- In0.68Ga0.2Zn0.12O1.44 glass: r2SCAN+rVV10 (remark: a learned potential made the glass) density 6.548 g/cm³, Young's modulus 112.904 GPa, mean coordination of the cations 5.293, mean bond length 2.099 Å, formation energy -1.809 eV/atom
- TiFeCoAl (F-43m): r2SCAN+rVV10 density 6.63 g/cm³, energy above competing phases -20 meV/atom, cohesive energy 5.12 eV/atom
- silicon monotelluride (Cmc21): r2SCAN+rVV10 density 4.51 g/cm³, energy above competing phases 58 meV/atom, cohesive energy 3.68 eV/atom
- ZrGeO4 (I-4m2): r2SCAN density 5.085 g/cm³, mean distance to the nearest neighbour 1.923 Å, lattice constant a 3.822 Å, lattice constant c 10.19 Å, mean distance from the Ge site to its 6 nearest neighbours 1.922 Å